With SCAN+rVV10, we obtain for ZrAuZn4 (space group P6/mmm) a unit cell volume of 92.57 Å³ and a number of formula units Z of 1.
Calculations on KH₄B₅C₂O₈ (space group Pma2) with DFT-r2SCAN yield a unit cell volume (Z = 2) of 476.8 Å³.
With r2SCAN+rVV10, we obtain for the barium arsenide Ba₂As (space group I4/mmm) a unit cell volume of 480.2 Å³ and a number of atoms in the cell of 12.
With DFT-r2SCAN, we obtain for Y3Ni2RhIn3 (space group P-62m) a unit cell volume (9 atoms) of 184.9 Å³.
With DFT-r2SCAN, we obtain for ordered TiGe₀.₅Si₁.₅ (space group C2) a unit cell volume (12 atoms) of 173.1 Å³.
With optB86b-vdW, we obtain for As1 Ga1 In2 P1 Sb1 (space group Cm) a unit cell volume of 334.5 Å³ and a number of atoms in the cell of 12.
Calculations on NiAs-type BeSe with WC yield a unit cell volume of 58.10 Å³ and a number of formula units Z of 2.
Calculations on the Ag-In-Sn compound AgIn₂Sn (space group Cmmm) with DFT-PBE yield a unit cell volume of 201.7 Å³ and a number of atoms in the cell of 8.
With DFT-r2SCAN, we obtain for the W-Mo-Al compound WMo₂Al₈ (space group C2/m) a unit cell volume (22 atoms) of 327.5 Å³ and a volume per atom of 14.89 Å³.
With DFT-r2SCAN, we obtain for Cs1 F20 H4 K2 N1 Si2 (space group P1) a unit cell volume of 448.8 Å³ and a number of formula units Z of 1.
Calculations on the tungsten silicide WSi (space group P4/nmm) with DFT-PBEsol yield a unit cell volume (Z = 2) of 55.62 Å³ and a volume per atom of 13.90 Å³.
With PET-OMAD-S (machine-learned potential), we obtain for Cd1 Hg1 S1 Se1 (space group P3m1) a unit cell volume of 106.8 Å³ and a number of formula units Z of 1.
Calculations on the magnesium nickel iridium oxide Mg₂NiIrO₆ (space group R3) with r2SCAN+U yield a unit cell volume (hexagonal axes, Z = 3) of 308.4 Å³.
Calculations on the Cr-Rh-Pt compound CrRh₂Pt (space group C2/m) with SevenNet-0 (machine-learned potential) yield a unit cell volume (8 atoms) of 113.5 Å³.
Calculations on Cs2CoBrF3 (space group P-3m1) with DFT-r2SCAN yield a unit cell volume of 378.1 Å³, a number of formula units Z of 2 and a volume per atom of 27.01 Å³.
With DFT-r2SCAN, we obtain for the Ti-Ta-W compound TiTa₂W₃ (space group P4/mmm) a unit cell volume (Z = 1) of 99.13 Å³.
Calculations on trigonal Se with AM05 yield a unit cell volume (3 atoms) of 79.13 Å³.
Calculations on ordered Si₁.₅Ge₀.₅C₃ (space group Cm) with PET-MAD-S 1.6 (machine-learned potential) yield a unit cell volume of 201.3 Å³, a number of atoms in the cell of 20 and a volume per atom of 10.07 Å³.
Calculations on the erbium indium oxide Er₃InO (space group Pm-3m) with DFT-r2SCAN yield a unit cell volume of 107.3 Å³, a number of formula units Z of 1 and a volume per atom of 21.46 Å³.
Calculations on Fe3 O10 P2 Zn1 (space group C2) with r2SCAN+U yield a unit cell volume of 714.2 Å³ and a number of formula units Z of 4.
Calculations on the lead tin oxide PbSnO₃ (space group Cmcm) with PBE+D3(BJ) yield a unit cell volume (20 atoms) of 284.2 Å³.
With r2SCAN+rVV10, we obtain for Br1 Cl3 Cs2 Hg1 (space group Immm) a unit cell volume of 497.6 Å³, a number of atoms in the cell of 14 and a volume per atom of 35.54 Å³.
Calculations on ordered Hf₀.₅Zr₀.₅GeO₄ (space group I-4m2) with MACE-MPA-0 (machine-learned potential) yield a unit cell volume of 288.9 Å³, a number of atoms in the cell of 24 and a volume per atom of 12.04 Å³.
Calculations on ordered InP₀.₅Sb₀.₅ (space group R3m) with PET-OMAD-S+D3(BJ) (machine-learned potential) yield a unit cell volume (hexagonal axes, 24 atoms) of 690.8 Å³.